Calculated properties

Formula; Method; Remark; Result
amorphous tin zirconium indium zinc oxide (Sn0.75Zr0.11In0.09Zn0.05O1.905); r²SCAN+rVV10; a learned potential made the glass; "mean Born charge of In 3.45 e; mean Born charge of O -2.13 e; mean Born charge of Sn 4.12 e; mean Born charge of Zn 2.27 e; mean Born charge of Zr 5.07 e"
amorphous indium tin aluminum oxide (In0.66Sn0.23Al0.11O1.615); r²SCAN+rVV10; a learned potential made the glass; "mean Born charge of Al 2.85 e; mean Born charge of In 3.28 e; mean Born charge of O -2.10 e; mean Born charge of Sn 3.96 e"
amorphous Zr-Si-Hf-O (cation ratio Zr:Si:Hf = 54:35:11); r²SCAN+rVV10; a learned potential made the glass; "mean Born charge of Hf 4.97 e; mean Born charge of O -2.24 e; mean Born charge of Si 3.56 e; mean Born charge of Zr 4.92 e"